Calculated properties

When Cs₂Mn₃Te₄ [Ibam] is calculated with DFT-PBE, the volume of the conventional unit cell is 1275 Å³ and the number of formula units Z is 4.
When MoCo₄Ga₃ [P4/mmm] is calculated with PET-OMat-S (machine-learned potential), the volume of the conventional unit cell (Z = 1) is 97.54 Å³.